Cs2Ni2CrS4 in Cmcm by PBE → net moment 0.00 μB/formula unit
AuO4P in C2/c, No. 15 by r²SCAN → magnetic moment per formula unit 0.00 μB
AgGeYb in P-62m, No. 189 by PBE+D3 → total magnetic moment per formula unit 0.00 μB
Li3La3W2O12 in Ia-3d by HSE06 → net magnetic moment per f.u. 0.00 Bohr magnetons
Cs2F6HgMo in Fm-3m, No. 225 by PBE (remark: another spin order may be lower) → net magnetic moment per f.u. 2.0 Bohr magnetons
wurtzite SZn by r²SCAN → magnetic moment 0.00 μB/formula unit
Sc5Zn3 in P4/mmm, No. 123 by r²SCAN → net moment per formula unit 0.00 μB
B5Mn2 in P6_3/mmc, No. 194 by r²SCAN → magnetic moment per formula unit 0.00 μB
La2O5Sr2 in Cc, No. 9 by HSE06 → total spin moment 0.00 μB/formula unit
AlSnV4 in P3m1, No. 156 by r²SCAN → net moment per formula unit 1.43 μB
Ruddlesden–Popper O7Sr3Zr2 in Cmc2_1, No. 36 by r²SCAN → net magnetic moment per f.u. 0.00 Bohr magnetons
Mn4AuC2As in P-6m2 by HSE06 (remark: other calculations of this phase find no net moment) → magnetic moment 14.20 μB/formula unit
B4GdOs4 in P4_2/n, No. 86 by PBE+U → total magnetic moment 0.00 μB per formula unit
LaCl3 in P63/mmc by r²SCAN+rVV10 → total magnetic moment 0.00 μB/formula unit
IrMn2V in Fm-3m, No. 225 by r²SCAN → magnetic moment per formula unit 4.2 μB
BeCo2Ti in Fm-3m, No. 225 by r²SCAN → total spin moment per formula unit 0.00 μB
Fe6O12Te in R-3, No. 148 by r²SCAN → net moment 0.00 μB/formula unit
AsIrPd5 in P4/mmm, No. 123 by r²SCAN (remark: another spin order may be lower) → magnetic moment 1.79 μB per formula unit
Al3NV in Pm-3m, No. 221 by LAK (remark: another spin order may be lower) → net magnetic moment 1.01 μB per formula unit
Br6Cs2CuSb in P3m1, No. 156 by HSEsol → total spin moment per formula unit 0.00 μB
ilmenite-type CdO3Ti by r²SCAN+rVV10 → magnetic moment 0.00 μB per formula unit
AmBi in R-3m, No. 166 by r²SCAN → net moment per formula unit 0.00 μB
CoFe3 in R-3m, No. 166 by r²SCAN → magnetic moment per formula unit 9.53 μB
BaNb2O6Ti2 in P4/mmm, No. 123 by r²SCAN+rVV10 → magnetic moment 0.00 μB/formula unit